DFT results

r²SCAN gives rhombohedral CaAg₄Ga₂ (#166) an interband ε2 (3 eV) of 3.2 and an interband ε2 (5 eV) of 5.4.

r²SCAN predicts that tetragonal FeNi₂Al₃ (#123) has an interband ε2 (0.5 eV) of 49, an interband ε2 (0.75 eV) of 36, an interband ε2 (1 eV) of 25, an interband ε2 (1.25 eV) of 23, an interband ε2 (1.5 eV) of 17 and an interband ε2 (2 eV) of 14.

r²SCAN gives cubic TaFe₄Ga (#216) an interband ε2 (3 eV) of 19 and an interband ε2 (5 eV) of 10.

r²SCAN predicts that Sr2InSn2 (C2/m) has an interband ε2 (0.5 eV) of 36, an interband ε2 (0.75 eV) of 21, an interband ε2 (1 eV) of 22, an interband ε2 (1.25 eV) of 18, an interband ε2 (1.5 eV) of 20 and an interband ε2 (2 eV) of 19.

r2SCAN+rVV10 gives orthorhombic BaAg₂GaSe₄ (#23) an interband ε2 (0.5 eV) of 12, an interband ε2 (0.75 eV) of 7.8, an interband ε2 (1 eV) of 5.6, an interband ε2 (1.25 eV) of 3.6, an interband ε2 (1.5 eV) of 3.4 and an interband ε2 (2 eV) of 2.0.

r²SCAN gives cubic Zr₆GaBi (#200) an interband ε2 (3 eV) of 14 and an interband ε2 (5 eV) of 9.5.

r²SCAN predicts that HfIrPdZn (F-43m) has an interband ε2 (0.5 eV) of 40, an interband ε2 (0.75 eV) of 45, an interband ε2 (1 eV) of 40, an interband ε2 (1.25 eV) of 24, an interband ε2 (1.5 eV) of 13 and an interband ε2 (2 eV) of 10.

r²SCAN predicts that tetragonal TiW₆Cr (#123) has an interband ε2 (3 eV) of 19 and an interband ε2 (5 eV) of 20.

r²SCAN predicts that tetragonal Ba₂InAl₇ (#115) has an interband ε2 (3 eV) of 17 and an interband ε2 (5 eV) of 4.2.

r²SCAN gives orthorhombic YCo₂Al₅ (#71) an interband ε2 (0.5 eV) of 56, an interband ε2 (0.75 eV) of 46, an interband ε2 (1 eV) of 30, an interband ε2 (1.25 eV) of 22, an interband ε2 (1.5 eV) of 18 and an interband ε2 (2 eV) of 19.

r²SCAN predicts that La4CuGa (P21/m) has an interband ε2 (0.5 eV) of 80, an interband ε2 (0.75 eV) of 57, an interband ε2 (1 eV) of 49, an interband ε2 (1.25 eV) of 43, an interband ε2 (1.5 eV) of 35 and an interband ε2 (2 eV) of 24.

r²SCAN gives hexagonal Y₆RhGa₂ (#189) an interband ε2 (0.5 eV) of 72, an interband ε2 (0.75 eV) of 64, an interband ε2 (1 eV) of 40, an interband ε2 (1.25 eV) of 31, an interband ε2 (1.5 eV) of 21 and an interband ε2 (2 eV) of 11.

r²SCAN gives cubic Sc₄Pd₇Ga₆ (#229) an interband ε2 (3 eV) of 10 and an interband ε2 (5 eV) of 7.8.

r²SCAN predicts that monoclinic Mg₂Ag₃Ga₂ (#12) has an interband ε2 (0.5 eV) of 55, an interband ε2 (0.75 eV) of 38, an interband ε2 (1 eV) of 25, an interband ε2 (1.25 eV) of 24, an interband ε2 (1.5 eV) of 24 and an interband ε2 (2 eV) of 23.

r²SCAN predicts that orthorhombic Ca₇Al₃N₂ (#65) has an interband ε2 (0.5 eV) of 5.1, an interband ε2 (0.75 eV) of 6.5, an interband ε2 (1 eV) of 7.0, an interband ε2 (1.25 eV) of 5.9, an interband ε2 (1.5 eV) of 6.8 and an interband ε2 (2 eV) of 8.9.

r²SCAN predicts that BaCaCu2Si2 (P-3m1) has an interband ε2 (0.5 eV) of 14, an interband ε2 (0.75 eV) of 17, an interband ε2 (1 eV) of 24, an interband ε2 (1.25 eV) of 21, an interband ε2 (1.5 eV) of 16 and an interband ε2 (2 eV) of 9.4.